We ran DFT-r2SCAN on D019 Mg₃Y (P6₃/mmc, hexagonal) and found that its lowest Γ-point phonon frequency excluding acoustic modes (imaginary reported as negative) is 65.70 cm^-1, its directionally averaged linear coefficient of thermal expansion (CTE) at room temperature is 15.70 ppm/K, its basal-plane linear expansion coefficient α_⊥ at room temperature is 14.58 ppm/K, its linear thermal expansion coefficient parallel to the c axis at room temperature is 17.95 ppm/K, its mode-averaged Grüneisen parameter at room temperature is 1.273 and its C_P(T = 300 K) is 97.72 J/(mol K).

Measurements on AgInTe2 (chalcopyrite, I-42d) find a linear thermal expansion coefficient of 4.3 10⁻⁶/K (polycrystal). We ran DFT-r2SCAN on AgInTe₂ (P-4m2, tetragonal) and found that its lowest Γ-point phonon frequency excluding acoustic modes (imaginary reported as negative) is 30.65 cm^-1, its directionally averaged linear coefficient of thermal expansion (CTE) at room temperature is 6.896 ppm/K, its mode-averaged Grüneisen parameter at room temperature is 0.737, its C_P(T = 300 K) is 97.88 J/(mol K) and its standard entropy at 298.15 K is 191.48 J/(mol K).